Ag4AlGa3O8 (R-3m, No. 166) by PBEsol => unit-cell volume (hexagonal axes, 48 atoms) 560.9 Å³
HgIn2O4 (Fd-3m) by r2SCAN => cell volume 800.2 Å³, number of formula units Z 8
Sn3GeO8 (Immm) by rigid-ion Morse (force field) => cell volume 271.4 Å³, number of formula units Z 2, volume per atom 11.31 Å³
BCuTi (Cmcm, No. 63) by HSE06 => volume of the conventional unit cell (Z = 4) 129.9 Å³